First-principles data

With r2SCAN+rVV10, we obtain for La6Sn2AsSe3 (space group C2/m) an ε″ (interband, 3 eV) of 8.0 and an ε″ (interband, 5 eV) of 7.2.